First-principles data

crystal; symmetry; functional; result
tetragonal Ni4CuIn5; P4/m; PBEsol; "unit cell volume 151.8 Å³; number of formula units Z 1"
KBa2SrTi2Ta2O12; P-4m2; r2SCAN; unit cell volume (20 atoms) 256.8 Å³
tetragonal Mg4ZnSn; P4/mmm; PET-OMAD-S (machine-learned potential); "unit cell volume 142.9 Å³; number of formula units Z 1"
tetragonal BaNi2P2; I4/mmm; r²SCAN+SOC; unit cell volume (10 atoms) 183.5 Å³